Computed values

We ran DFT-r2SCAN on rhombohedral KHoSe₂ in R-3m and found that its unit-cell volume (hexagonal axes, Z = 3) is 345.8 Å³ and its volume per atom is 28.82 Å³.